Ba4CoAu [C2/m], on the lattice of Ba4PtAu | MACE-MPA-0 (machine-learned potential) | bulk modulus B 9 GPa
Ba2CaAsO6 [Fm-3m] | r2SCAN | bulk modulus B 122 GPa
Ta5NbC4 [C2/m] | r2SCAN | bulk modulus B 273 GPa
SrZrNi2As2 [P63/mmc] | r2SCAN+rVV10 | bulk modulus B 108 GPa
BaMnWO6 [P312] | PBEsol | bulk modulus B 102 GPa
Ba3IrAu [P21/m] | r2SCAN | bulk modulus B 23 GPa
NiRhAl2 [P4/mmm] | r2SCAN | bulk modulus B 194 GPa
ZrTiIn2 [P4/mmm] | r2SCAN | bulk modulus B 96 GPa
CaMg14Ga [Amm2] | r2SCAN | bulk modulus B 38 GPa
α-tetraphosphorus tetrasulfide | r2SCAN+rVV10 | bulk modulus B 13 GPa
TiTaMo [C2/m] | r2SCAN+rVV10 | bulk modulus B 193 GPa
NaSc6OsI12 [R-3] | r2SCAN | bulk modulus B 15 GPa